Calculated properties

With MACE-MPA-0 (machine-learned potential), we obtain for NiCoSi4 [P4/mmm] a volume of the unit cell of 78.82 Å³ and a number of formula units Z of 1. With DFT (r2SCAN), we obtain for Sn4GaAg3Sr2 [P-4m2] a volume of the unit cell (Z = 1) of 253.5 Å³ and a volume per atom of 25.35 Å³. Calculations on Ag5CsTe3 [P42/mnm] with MS2 yield a volume of the unit cell (Z = 4) of 959.4 Å³. Calculations on half-Heusler BiNiNd with r²SCAN+rVV10 yield a volume of the unit cell of 283.3 Å³ and a number of atoms in the cell of 12.